With r2SCAN+rVV10, harmonic, at constant volume, we obtain for tetragonal Ba2SrI6 [I4/mmm] a harmonic heat capacity at 298 K by r2SCAN of 222.3 J/(mol K).